Computed values

AgCuGa2Te2Se2 (space group C2) was studied in DFT (PBEsol), where its unit cell volume equals 407.7 Å³ and its number of formula units Z equals 2. Within r2SCAN meta-GGA, SnSi3Ge4 (space group Pmm2) is found to have a unit cell volume of 184.2 Å³ and a number of formula units Z of 1. YMg3Ga2 (space group Immm) was studied in r2SCAN meta-GGA, where its unit cell volume equals 521.8 Å³ and its number of atoms in the cell equals 24. Within DFT (PBE), FeCoPd (space group I4mm) is found to have a unit cell volume of 77.72 Å³ and a number of atoms in the cell of 6. Zr4Nb3Pb (space group Im-3m) was studied in r2SCAN meta-GGA, where its unit cell volume equals 338.9 Å³ and its number of formula units Z equals 2. Within DFT (PBEsol), ordered Ge0.25Sn0.75O2 (space group R3m) is found to have a unit cell volume (hexagonal axes, 36 atoms) of 958.2 Å³ and a volume per atom of 26.62 Å³. Within r²SCAN+rVV10, NaSc2Ta2N5 (space group R-3m) is found to have a unit cell volume (hexagonal axes, Z = 3) of 337.2 Å³ and a volume per atom of 11.24 Å³. KBa3CuTe4 (space group R3m) was studied in r²SCANh, where its unit cell volume (hexagonal axes) equals 1063 Å³ and its number of atoms in the cell equals 27.